Calculated properties

| compound | symmetry | functional | result |
|---|---|---|---|
| BrMg2P | P3m1, No. 156 | RPBE+D3 | cell volume V (4 atoms) 91.85 Å³ |
| K2S2TeTi | Cmcm, No. 63 | r2SCAN+rVV10 | unit cell volume 677.3 Å³; number of formula units Z 4; volume per atom 28.22 Å³ |